compound, space group, method, total spin moment [μB per formula unit]
HfRu2Te6, R-3m, r2SCAN+rVV10, 0.00
Ta2CBi, P6_3/mmc, r2SCAN, 0.00
RuAs, Pnma, r2SCAN, 0.00
Rh5Co intermetallic, P4/mmm, rMS-RPBEl, 0.00
Li2V3O5, P-1, r2SCAN+U, 0.00
rubidium lithium scandium fluoride (Rb2LiScF6), Fm-3m, r2SCAN, 0.00
Mn4Fe6O12Se, I-43m, r2SCAN+U, 0.00
MgRu2Zn intermetallic, I4/mmm, r2SCAN, 2.9
Hf2Be17 intermetallic, R-3m, r2SCAN, 0.00
Ni7MnO8, Fm-3m, r2SCAN+U, 3.00
strontium aluminum arsenide (Sr3Al2As4), C2/c, r2SCAN, 0.00
silver indium iodide (AgInI4), P2/c, r2SCAN+rVV10, 0.00